Simulation summary

MgB in R$\bar{3}$m; r²SCAN; superconducting gap Δ 0.14 meV; relative width of the superconducting gap distribution 330 %; superconducting London penetration depth 40 nm; superconducting coherence length 860 nm; γ (with electron-phonon mass enhancement) 1.5 mJ/(K² mol of formula units); DOS at E$_F$ summed over both spin channels 0.23 per eV per atom
Ta$_2$Ge in I4/mcm; PBEsol + spin-orbit coupling; superconducting gap Δ 0.11 meV; superconducting London penetration depth 93 nm; superconducting coherence length 380 nm; γ (with electron-phonon mass enhancement) 5.4 mJ/(K² mol of formula units); DOS at E$_F$ summed over both spin channels 0.52 per eV per atom; unscreened plasma frequency 2.6 eV
CaPd4Si2 in P42/mnm; r²SCAN; superconducting gap Δ 0.038 meV; superconducting London penetration depth 51 nm; superconducting coherence length 2000 nm; γ (with electron-phonon mass enhancement) 12 mJ/(K² mol of formula units); DOS at E$_F$ summed over both spin channels 0.52 per eV per atom; unscreened plasma frequency 4.6 eV
hafnium tin carbide MAX phase in P6$_3$/mmc; r²SCAN; superconducting gap Δ 0.063 meV; superconducting London penetration depth 44 nm; superconducting coherence length 1600 nm; γ (with electron-phonon mass enhancement) 5.2 mJ/(K² mol of formula units); DOS at E$_F$ summed over both spin channels 0.39 per eV per atom; unscreened plasma frequency 5.3 eV
NiAs-type platinum monobismuthide in P6$_3$/mmc; r²SCAN; superconducting gap Δ 0.11 meV; superconducting London penetration depth 34 nm; superconducting coherence length 1200 nm; γ (with electron-phonon mass enhancement) 3.1 mJ/(K² mol of formula units); DOS at E$_F$ summed over both spin channels 0.44 per eV per atom; unscreened plasma frequency 7.2 eV
tantalum diboride in I4$_1$/amd; r²SCAN; superconducting gap Δ 1.5 meV; relative width of the superconducting gap distribution 25 %; superconducting London penetration depth 29 nm; superconducting coherence length 77 nm; γ (with electron-phonon mass enhancement) 3.7 mJ/(K² mol of formula units); DOS at E$_F$ summed over both spin channels 0.29 per eV per atom